## monoclinic PtSnHfS$_{6}$ (#8)
rev-vdW-DF2 results
unit cell volume: 381.7 Å³
number of formula units Z: 2

## K2CdGeSe2S2 (Fmm2)
r2SCANh results
unit cell volume (32 atoms): 840.0 Å³

## Th2Co3P2N2 (I4mm)
r2SCAN+rVV10 results
unit cell volume: 250.2 Å³
number of atoms in the cell: 18

## trigonal Er$_{2}$CCl$_{2}$ (#164)
r2SCAN+D3(BJ) results
unit cell volume: 105.5 Å³
number of formula units Z: 1
volume per atom: 21.10 Å³

## rhombohedral TaTe$_{2}$ (#160)
r2SCAN+rVV10 results
unit cell volume (hexagonal axes): 247.3 Å³
number of formula units Z: 3

## monoclinic GaIrNi$_{3}$ (#14)
DFT-r2SCAN results
unit cell volume (Z = 4): 239.0 Å³
volume per atom: 11.95 Å³

## antifluorite Li2S (Fm-3m)
DFT-HSE06 results
unit cell volume: 183.6 Å³
number of atoms in the cell: 12

## RhSn2 (I4/mcm)
rev-vdW-DF2 results
unit cell volume (Z = 4): 239.0 Å³

## CrB-type ScSi (Cmcm)
rVV10 results
unit cell volume: 145.6 Å³
number of atoms in the cell: 8
volume per atom: 18.20 Å³

## tetragonal Cu$_{2}$ReTi$_{2}$ (#139)
DFT-r2SCAN results
unit cell volume (10 atoms): 139.5 Å³

## L12 Pt$_{3}$Cu
DFT-PBE results
unit cell volume: 59.06 Å³
number of formula units Z: 1

## trigonal Hg$_{2}$CdSe$_{3}$ (#156)
DFT-PBEsol results
unit cell volume: 172.2 Å³
number of atoms in the cell: 6

## monoclinic CuAu (#12)
HSEsol results
unit cell volume: 57.03 Å³
number of atoms in the cell: 4
volume per atom: 14.26 Å³

## trigonal Ga$_{2}$ScYO$_{6}$ (#164)
DFT-r2SCAN results
unit cell volume (Z = 1): 117.3 Å³
volume per atom: 11.73 Å³

## Co2NiRuSi8 (I4/mmm)
DFT-PBEsol results
unit cell volume (Z = 2): 318.0 Å³

## Ga2NP (P-6m2)
DFT (LDA) results
unit cell volume (Z = 1): 75.59 Å³
volume per atom: 18.90 Å³